Computed values

Sr2Zr3O8 (space group C2/m); r2SCAN; elastic modulus c46 -1.3 GPa
orthorhombic Y6SbP4 (space group Cmcm, No. 63); r2SCAN; elastic modulus c44 40.1 GPa; elastic modulus c55 48.4 GPa; elastic modulus c66 67.9 GPa